At the r²SCAN+D3(BJ) level, C8H8ClNO6 [P-1] shows a unit cell volume of 471.4 Å³ and a number of atoms in the cell of 48. According to DFT (r2SCAN), Nb14Ba13O42 [P-1] has a unit cell volume of 955.0 Å³ and a number of atoms in the cell of 69. According to HSE06+D3, SO2 [Aea2] has a unit cell volume (Z = 4) of 227.9 Å³. At the LAK level, L12 YPt3 [Pm-3m] shows a unit cell volume (Z = 1) of 72.28 Å³.